Simulation summary

ZrOSe (No. 129) by DFT-HSE06 => computed least direct gap 1.36 eV, computed band gap with spin-orbit coupling 1.20 eV, computed least direct gap with spin-orbit coupling 1.20 eV
Cs2PaNp2S6 (C2/m) by DFT-HSE06 => computed least direct gap 1.91 eV
BaCaSiO4 (No. 62) by DFT-HSE06 => computed least direct gap 6.08 eV
CsLaMnCl6 (No. 149) by DFT-HSE06 => computed least direct gap 5.33 eV
Pb2InPuBr8 (No. 10) by DFT-HSE06 => computed least direct gap 2.19 eV
Sr2AuRhO6 (No. 12) by DFT-HSE06 => computed least direct gap 1.74 eV
LiZnGaF6 (No. 102) by DFT-HSE06 => computed least direct gap 7.70 eV, computed band gap with spin-orbit coupling 7.47 eV
C10H20Cl2CuN4O10 (No. 2) by DFT-HSE06 => computed least direct gap 3.68 eV
Li3NdY2Se6 (No. 12) by DFT-r2SCAN (remark: 4f levels left out) => computed least direct gap 2.41 eV
K2Se3 (No. 41) by DFT-HSE06 => computed least direct gap 1.58 eV, computed band gap with spin-orbit coupling 1.57 eV
LiB6C (No. 64) by DFT-HSE06 => computed least direct gap 3.31 eV
TlAgCaF6 (P42nm) by DFT-HSE06 => computed least direct gap 2.83 eV, computed band gap with spin-orbit coupling 2.60 eV, computed least direct gap with spin-orbit coupling 2.76 eV
K2CrH2F8 (No. 14) by r²SCAN+U => computed least direct gap 1.46 eV
C11H10Cu2I2N2S (No. 2) by DFT-HSE06 => computed least direct gap 2.79 eV, computed band gap with spin-orbit coupling 2.71 eV, computed least direct gap with spin-orbit coupling 2.73 eV
Mg4HfN4 (No. 82) by DFT-HSE06 => computed least direct gap 2.64 eV
Tl2Mg3Cl8 (No. 12) by DFT-HSE06 => computed least direct gap 5.36 eV, computed band gap with spin-orbit coupling 4.86 eV, computed least direct gap with spin-orbit coupling 4.97 eV